DFT results

formula & symmetry & theory & remark & result \\
\hline
HfZrNb2Ge2 & I4mm & PET-MAD-S 1.6 (machine-learned potential) & - & unit cell volume 221.9 Å³; number of atoms in the cell 12 \\
InAl$_2$N$_3$ & Pm & SevenNet-0+D3(BJ) (machine-learned potential) & - & conventional cell volume 145.0 Å³; number of formula units Z 2; volume per atom 12.08 Å³ \\
Ba2VN3 & Cmce & r²SCAN & - & volume of the unit cell (48 atoms) 886.1 Å³ \\
SrZrSb & I4/mmm & LDA & - & unit cell volume 331.0 Å³; number of formula units Z 4 \\
CsAlSO & Imma & LDA & - & volume of the conventional unit cell 371.0 Å³; number of atoms in the cell 16; volume per atom 23.19 Å³ \\
Ca$_2$LuO$_2$N & I4/mmm & r²SCAN & - & unit cell volume (Z = 2) 163.3 Å³ \\
SiGe & P21 & GGA-PBEsol & - & unit cell volume 228.2 Å³; number of atoms in the cell 12 \\
Ag2Se3 & Fdd2 & MACE-MPA-0 (machine-learned potential) & - & unit cell volume 1051 Å³; number of formula units Z 8 \\
Ni5N & I4/m & r²SCAN & - & volume of the unit cell 119.6 Å³; number of atoms in the cell 12; volume per atom 9.970 Å³ \\
Li$_6$PO$_5$I & F$\bar{4}$3m & BEEF-vdW & - & conventional cell volume (52 atoms) 607.4 Å³ \\
BaTi$_2$SnO$_6$ & P4/mmm & GGA-PBEsol & - & unit cell volume (10 atoms) 122.1 Å³; volume per atom 12.21 Å³ \\
LaBi & P4/mmm & r²SCAN & - & conventional cell volume (Z = 1) 64.80 Å³; volume per atom 32.40 Å³ \\
rock-salt LaS & Fm-3m & optB88-vdW & - & unit cell volume 206.1 Å³; number of formula units Z 4 \\
LiCa5V3O9 & Cm & HSE & - & unit cell volume (Z = 2) 423.4 Å³; volume per atom 11.76 Å³ \\
Hf$_9$GaGe$_4$ & I4/mcm & r²SCAN & - & unit-cell volume 1075 Å³; number of formula units Z 4 \\
CsRbK$_2$Au$_2$Sb$_2$ & Pm & GGA-PBEsol & - & unit-cell volume (8 atoms) 286.5 Å³; volume per atom 35.81 Å³ \\
D03 Mn$_3$Si & - & GGA-PBEsol & doubtful & cell volume V 172.5 Å³; number of formula units Z 4 \\
V$_5$GaC$_2$ & P6$_3$/mmc & r²SCAN+rVV10 & - & unit-cell volume 185.1 Å³; number of formula units Z 2; volume per atom 11.57 Å³ \\
YBi$_3$Nb$_{12}$O$_{36}$ & Cm & r²SCANh & - & conventional cell volume (104 atoms) 1319 Å³ \\
Ca3PF3 & Pm-3m & r²SCAN+rVV10 & - & volume of the conventional unit cell (Z = 1) 144.5 Å³ \\
Pb$_2$Si$_2$Se$_3$Te$_3$ & Cm & LDA & - & unit-cell volume 528.9 Å³; number of formula units Z 2; volume per atom 26.44 Å³ \\
Ca$_3$Zn$_3$Al$_{10}$Te$_{20}$ & P1 & r²SCAN & - & cell volume (Z = 1) 1135 Å³ \\
Sc$_5$Ga$_2$N$_7$ & R$\bar{3}$m & PET-OMat-S+D3(BJ) (machine-learned potential) & - & volume of the conventional unit cell (hexagonal axes, 42 atoms) 451.5 Å³ \\
NbMo & P4/nmm & r²SCAN & - & volume of the conventional unit cell 133.3 Å³; number of formula units Z 4 \\